Calculated properties

Calculations on monoclinic Ag$_2$SnF$_7$ (space group C2/c, monoclinic) with r2SCAN meta-GGA yield an incompressibility of 48 GPa.

Calculations on TaV5Mo4 (space group P4/mmm) with r2SCAN meta-GGA yield an incompressibility of 226 GPa.